Within GGA-PBEsol, PaCl4 (I41/amd) (remark: other calculations of this phase find no net moment) is found to have a magnetic moment of 1.0 μB/formula unit.
Within r2SCAN+rVV10, CaYBiSe4 (Pnma) is found to have a magnetic moment of 0.00 μB/formula unit.
Nb2PdS6 (C2/m) was studied in r2SCAN+rVV10, where its magnetic moment equals 0.00 μB/formula unit.
Within r2SCAN meta-GGA, SrCu2O2 (I4/mmm) is found to have a magnetic moment of 0.00 μB/formula unit.
Within r2SCAN+rVV10, HfZr2C3 (P-3m1) is found to have a magnetic moment of 0.00 μB/formula unit.
BiSb (bismuth antimonide) (R3m) was studied in r2SCAN+rVV10, where its magnetic moment equals 0.00 μB/formula unit.
Within r2SCAN+rVV10, Li8PbHg4Sn3Te16 (P-4) is found to have a magnetic moment of 0.00 μB/formula unit.
Within GGA-PBE, NiFe (R-3m) is found to have a magnetic moment of 3.23 μB/formula unit.
C8H28F6N2O4V2 (P-1) was studied in HSE06+D3(BJ) (remark: another spin order may be lower), where its magnetic moment equals 2.0 μB/formula unit.
Within r2SCAN meta-GGA, C14 MoBe2 (P63/mmc) is found to have a magnetic moment of 0.00 μB/formula unit.
ZnNbF6 (Pmn2_1) was studied in r2SCAN meta-GGA (remark: the magnetic order is undecided), where its magnetic moment equals 1.00 μB/formula unit.
TiPd3Si3 (Cmc21) was studied in r2SCAN meta-GGA, where its magnetic moment equals 0.00 μB/formula unit.